We ran r²SCAN on Pd12CuAg3 (P4/mmm) and found that its magnetization M is 0.12 μ_B/atom.
We ran r²SCAN on Hf2Mn3Ni (R-3m) and found that its magnetization M is 1.29 μ_B/atom.
We ran MS-PBEl on MgFePdPt (Pmmm) (superlattice, 1/1 stacking) and found that its magnetization M is 0.91 μ_B/atom.
When Rb3NiO3 (Cmcm) is calculated with r2SCAN+U, the magnetization M is 0.00 μ_B/atom.
When Mn5RhIr4Pd (P4/nmm) is calculated with r²SCAN, the magnetization M is 0.00 μ_B/atom.
We ran r2SCAN+rVV10 on Y2FeS5 (Pnnm) and found that its magnetization M is 0.00 μ_B/atom.
When CuNiO2 (C2/m) (+1% biaxial strain in the (001) plane) is calculated with r²SCAN (remark: doubtful), the magnetization M is 0.25 μ_B/atom.
We ran optB86b-vdW on the (110) inverse Heusler Fe2CoAl surface (9.9 Å thick) and found that its magnetization M is 1.32 μ_B/atom.